[r2SCAN+rVV10 shifted to the HSE06 gap] Sr2ZnSb2 (space group Cmc21, no. 36): refractive index at 589 nm (along a) = 4.06, refractive index at 589 nm (along b) = 3.75, refractive index at 589 nm (along c) = 3.85
[r2SCAN shifted to the HSE06 gap+SOC] Rb4BiH (space group Cmcm): refractive index at 589 nm (along a) = 2.18, refractive index at 589 nm (along b) = 2.28, refractive index at 589 nm (along c) = 1.91